Computed values

| formula | space group | theory | unit cell volume [Å³] | number of atoms in the cell |
|---|---|---|---|---|
| triclinic C6 F6 Na4 O12 Sn4 | P-1 | DFT (r2SCAN) | 441.9 | 32 |